Calculated properties

[PBEsol+D3(BJ)] hexagonal Na3P [P6_3/mmc, no. 194]: volume of the conventional unit cell (8 atoms) = 172.3 Å³
[revTPSS] alpha-Mn2SiO4: conventional cell volume = 323.1 Å³, number of formula units Z = 4
[PET-MAD-S 1.6+D3(BJ) (machine-learned potential)] magnesium zinc oxide Mg3ZnO4 [Pm-3m, no. 221]: volume of the conventional unit cell = 74.00 Å³, number of formula units Z = 1
[SCAN+rVV10] XeN2O4F2 [P-1, no. 2]: unit cell volume = 132.8 Å³, number of atoms in the cell = 9
[SG4] niobium molybdenum carbide NbMo7C4 [P3m1, no. 156]: unit cell volume = 149.0 Å³, number of atoms in the cell = 12
[r2SCAN+rVV10] sodium bismuth copper chloride Na2BiCuCl6 [R3, no. 146]: cell volume V (hexagonal axes, Z = 3) = 755.1 Å³, volume per atom = 25.17 Å³
[DFT (r2SCAN)] AlGa4AsSb4 [Cm, no. 8]: unit cell volume (20 atoms) = 554.1 Å³
[PET-OMAD-S (machine-learned potential)] intermetallic CaY6Au [P-6m2, no. 187]: cell volume V = 227.3 Å³, number of atoms in the cell = 8, volume per atom = 28.41 Å³
[SevenNet-l3i5 (machine-learned potential)] barium cobalt nickel phosphide Ba2CoNi3P8 [P-4m2, no. 115]: volume of the conventional unit cell = 248.1 Å³, number of atoms in the cell = 14
[PET-OMat-S (machine-learned potential)] intermetallic Ti2MoAl3 [Cmmm, no. 65]: unit cell volume = 189.7 Å³, number of atoms in the cell = 12, volume per atom = 15.81 Å³
[DFT (r2SCAN)] ilmenite-type NiTiO3: volume of the conventional unit cell (hexagonal axes, Z = 6) = 300.0 Å³
[DFT-PBEsol] NbAuGa [P63/mmc]: volume of the conventional unit cell (6 atoms) = 98.25 Å³, volume per atom = 16.37 Å³
[DFT-PBE] KNa7B4O10 [P1, no. 1]: cell volume (22 atoms) = 270.9 Å³
[DFT (r2SCAN)] strontium lanthanum palladium hydride SrLaPd2H4 [P4/mmm, no. 123]: unit cell volume (Z = 1) = 110.5 Å³
[r2SCAN+rVV10] TlRhNpS3 [P21/m]: volume of the unit cell = 297.5 Å³, number of formula units Z = 2
[DFT (r2SCAN)] Pt5AgP [P4/mmm]: unit-cell volume (7 atoms) = 108.6 Å³